Calculated properties

Formula & Symmetry & System & Functional & Remark & Result \\
\hline
copper tantalum telluride & P-43m, cubic & copper-on-tantalum antisite defect (Cu$_{\mathrm{Ta}}$), under the most favorable growth conditions for the defect & r2SCAN+rVV10 with HSE06 band edges & - & formation energy with Fermi level at valence band top (charge -3) 4.97 eV; formation energy with Fermi level at valence band top (charge -4) 7.03 eV \\
Nb9O21(PO4) & I-4 & interstitial H, in the growth that favours it most & r2SCAN with HSE06 band edges & further charges may be stable; By its imaginary polar vibration the perfect crystal would distort at 0 K, and these numbers are for the undistorted form & formation energy with Fermi level at valence band top (charge +1) -2.58 eV; formation energy with Fermi level at valence band top (charge -1) 5.25 eV \\
LuO$_{2}$Rb & R-3m, rhombohedral & native lutetium interstitial (Lu$_{\mathrm{i}}$), under the most favorable growth conditions for the defect & r2SCAN with HSE06 band edges & further charges may be stable & formation energy with Fermi level at valence band top (charge +1) 4.85 eV \\
O$_{5}$SiSrTi & C2/c, monoclinic & titanium-on-silicon antisite defect (Ti$_{\mathrm{Si}}$), under the most favorable growth conditions for the defect & r2SCAN with HSE06 band edges & further charges may be stable & formation energy with Fermi level at valence band top (charge 0) 0.54 eV \\
ordered Cd$_{0.5}$Zn$_{0.5}$Te & Cm, monoclinic & vacant cadmium site (Vac$_{\mathrm{Cd}}$), 2a (0.24, 0, 0.74), allowed μ$_{i}$ giving the lowest defect ΔH$_{f}$ & r2SCAN+rVV10 with HSE06 band edges & - & formation energy with Fermi level at valence band top (charge +2) 1.68 eV; formation energy with Fermi level at valence band top (charge +1) 1.96 eV; formation energy with Fermi level at valence band top (charge 0) 1.84 eV; formation energy with Fermi level at valence band top (charge -1) 2.04 eV; formation energy with Fermi level at valence band top (charge -2) 2.53 eV \\
Ge$_{4}$Lu$_{6}$O$_{17}$ & P2/c, monoclinic & vacant oxygen site (Vac$_{\mathrm{O}}$), Wyckoff position 2e (0, 0.53, 0.25), at the chemical potential limit most favorable to the defect & r2SCAN with HSE06 band edges & further charges may be stable & formation energy with Fermi level at valence band top (charge +2) -3.72 eV; formation energy with Fermi level at valence band top (charge +1) -0.86 eV; formation energy with Fermi level at valence band top (charge 0) 0.36 eV \\
Ca9CdO10 & C2/m & Dy on Ca's site, site 4h at 0 0.3 0.5, in the growth that favours it most & r2SCAN with HSE06 band edges & further charges may be stable & formation energy with Fermi level at valence band top (charge +1) -2.50 eV; formation energy with Fermi level at valence band top (charge -1) 7.13 eV \\
SnF4 & I4/mmm & O on F's site, site 4c at 0 0.5 0, in the growth that favours it most & r2SCAN+rVV10 with HSE06 band edges & further charges may be stable & formation energy with Fermi level at valence band top (charge +2) -0.57 eV; formation energy with Fermi level at valence band top (charge +1) 0.79 eV; formation energy with Fermi level at valence band top (charge 0) 2.03 eV; formation energy with Fermi level at valence band top (charge -1) 5.44 eV \\
alpha-GeTe & R3m & interstitial Co, in the growth that favours it most & r2SCAN+rVV10 with HSE06 band edges & - & formation energy with Fermi level at valence band top (charge +2) 1.77 eV; formation energy with Fermi level at valence band top (charge +1) 1.52 eV; formation energy with Fermi level at valence band top (charge 0) 1.98 eV; formation energy with Fermi level at valence band top (charge -1) 2.18 eV; formation energy with Fermi level at valence band top (charge -2) 3.22 eV \\
Hf2Pd2AlSb & I-42d & Sb vacancy, in the growth that favours it most & r2SCAN with HSE06 band edges & - & formation energy with Fermi level at valence band top (charge +1) 3.13 eV; formation energy with Fermi level at valence band top (charge 0) 3.55 eV \\
Ga$_{2}$SbSe$_{4}$ & P4/nnc, tetragonal & substitutional bromine impurity at the selenium site (Br$_{\mathrm{Se}}$), under the most favorable growth conditions for the defect & r2SCAN+rVV10 with HSE06 band edges & - & formation energy with Fermi level at valence band top (charge +1) -0.34 eV; formation energy with Fermi level at valence band top (charge -1) 3.31 eV; formation energy with Fermi level at valence band top (charge -2) 4.88 eV; formation energy with Fermi level at valence band top (charge -3) 6.44 eV \\
CaO$_{21}$P$_{6}$Ta$_{2}$ & C2/m, monoclinic & substitutional fluorine impurity at the oxygen site (F$_{\mathrm{O}}$), Wyckoff 4i, x = 0.28, y = 0, z = 0.46, growth conditions giving the defect its lowest formation energy & r2SCAN with HSE06 band edges & further charges may be stable; Its formation energy is below zero at every Fermi level, so either the crystal takes up this defect in bulk, or a competing phase that would limit it isn't listed & formation energy with Fermi level at valence band top (charge +1) -3.92 eV; formation energy with Fermi level at valence band top (charge 0) -0.12 eV \\